Simulation summary

Compound  Space group  Functional  Result
Sr2SiTe2Se2  P21/m  r2SCAN+rVV10  nearest-neighbour Si–Se distance 2.28 Å; nearest-neighbour Si–Te distance 2.49 Å; nearest-neighbour Sr–Se distance 3.15 Å
RbP5  Pmc21, no. 26  r2SCAN+rVV10  shortest P–P distance 2.14 Å; nearest-neighbour Rb–P distance 3.30 Å
SrGa  Cmcm, no. 63  r²SCAN  shortest Ga–Ga distance 2.56 Å; nearest-neighbour Sr–Ga distance 3.34 Å
HfZn5  P-62m, no. 189  r²SCAN  shortest Zn–Zn distance 2.52 Å; nearest-neighbour Hf–Zn distance 2.93 Å
UCoSiC  P4/nmm, no. 129  r²SCAN  nearest-neighbour Si–C distance 1.87 Å; nearest-neighbour Co–Si distance 2.21 Å; nearest-neighbour U–C distance 2.29 Å
Mn3VI8  R-3m, no. 166  r2SCAN+U+rVV10  nearest-neighbour V–I distance 2.87 Å; nearest-neighbour Mn–I distance 2.91 Å
La2B3Br  P-6m2, no. 187  r²SCAN  shortest B–B distance 1.66 Å; nearest-neighbour La–B distance 2.71 Å; nearest-neighbour La–Br distance 3.26 Å
TlCaErBr6  P-31c, no. 163  r2SCAN+rVV10  nearest-neighbour Er–Br distance 2.77 Å; nearest-neighbour Ca–Br distance 2.88 Å; nearest-neighbour Tl–Br distance 3.27 Å
SrAs2  P21/m, no. 11  r2SCAN+rVV10  shortest As–As distance 2.51 Å; nearest-neighbour Sr–As distance 3.16 Å
MnRhSi  Ima2, no. 46  r²SCAN  nearest-neighbour Rh–Si distance 2.40 Å; nearest-neighbour Mn–Si distance 2.54 Å
CuV2Se4  Fd-3m, no. 227  r²SCAN  nearest-neighbour Cu–Se distance 2.36 Å; nearest-neighbour V–Se distance 2.54 Å
Cs2HgSe2  Pbam, no. 55  r2SCAN+rVV10  nearest-neighbour Hg–Se distance 2.43 Å; nearest-neighbour Cs–Se distance 3.67 Å